Simulation summary

Calculations on BiNiZr (Cmcm, #63) with r²SCAN+rVV10 yield an elastic modulus c11 of 165 GPa, an elastic modulus c12 of 18.4 GPa, an elastic modulus c13 of 74.9 GPa, an elastic modulus c22 of 62.4 GPa, an elastic modulus c23 of 20.8 GPa and an elastic modulus c33 of 113 GPa.

Calculations on SnTa (P213, #198) with r²SCAN yield an elastic modulus c11 of 237 GPa, an elastic modulus c12 of 113 GPa and an elastic modulus c44 of 39.4 GPa.